Simulation summary

1. V2FeIr in Pmmm: r2SCAN meta-GGA (remark: the magnetic order is undecided) total spin moment per formula unit 2.81 μB
2. AlAgSi2As4 in No. 82: r²SCAN+rVV10 total spin moment per formula unit 0.00 μB
3. TlGdSe2 in No. 166: PBEsol+SOC (remark: other calculations of this phase find no net moment) total spin moment per formula unit 6.95 μB
4. ZnAgBa2N in No. 11: r²SCAN+rVV10 total spin moment per formula unit 0.41 μB
5. FeCsO2 in No. 61: HSE06 hybrid DFT total spin moment per formula unit 0.00 μB
6. Nb2Ba4O9 in No. 176: r2SCAN meta-GGA total spin moment per formula unit 0.00 μB
7. Ba2Ru3O9 in I23: r2SCAN meta-GGA total spin moment per formula unit 0.00 μB
8. Mg2ScNbO6 in R3: GGA-PBEsol total spin moment per formula unit 0.00 μB
9. InBe4Cd15S20 in No. 1: r²SCANh total spin moment per formula unit 0.00 μB
10. V16NiBi15O64 in No. 119: r2SCAN meta-GGA total spin moment per formula unit 1.00 μB
11. ZrAg2BaTe4 in No. 121: r2SCAN meta-GGA total spin moment per formula unit 0.00 μB
12. ZnNiSr6 in No. 38: r2SCAN meta-GGA total spin moment per formula unit 0.28 μB